First-principles data

## Sc4AlN3 (scandium aluminum nitride) (space group P63/mmc)
r2SCAN meta-GGA results
bulk modulus B_0: 147 GPa